Crystal; Symmetry; Functional; Result
Zr2YN3; P-3m1; DFT (r2SCAN); volume of the conventional unit cell (6 atoms) 76.68 Å³
BiSb3S2Se2Te2; Pm; HSE06+D3; volume of the conventional unit cell (10 atoms) 289.2 Å³